Calculated properties

- C14H18N2Ni2O14 (P-1, #2): r2SCAN+U+rVV10 pressure coefficient of the band gap dE_g/dP -14.8 meV/GPa, computed slope of Eg versus the natural logarithm of volume 0.38 eV, computed aV (lowest direct gap) 0.38 eV, log-log slope of magnetic moment versus volume -0.01, hydrostatic bulk modulus 25.8 GPa
- ZnS0.923O0.077 (F-43m, #216), random substitutional alloy: r2SCAN meta-GGA V/N 18.8 Å^3/atom